{"compound": "brookite titanium(IV) oxide", "space_group": "Pbca", "method": "G0W0 with the Bethe-Salpeter equation (from r²SCAN)", "calculated optical energy gap from BSE on top of G0W0 [eV]": 3.63, "lowest direct excitonic transition energy from G₀W₀ and the Bethe–Salpeter equation [eV]": 3.63, "calculated exciton binding energy included in the optical gap [eV]": 0.29, "measured": "band gap = 3.2 eV (brookite, approximate)"}